| formula | symmetry | method | vibrational entropy at 50 K [J/(mol K)] | vibrational entropy at 100 K [J/(mol K)] | vibrational entropy at 200 K [J/(mol K)] | vibrational entropy at 298 K [J/(mol K)] | vibrational entropy at 600 K [J/(mol K)] | vibrational entropy at 1000 K [J/(mol K)] |
|---|---|---|---|---|---|---|---|---|
| B20 RuGe | P2_13, #198 | r2SCAN meta-GGA | 3.8 | 16.4 | 41.2 | 58.8 | 92.4 | 117.4 |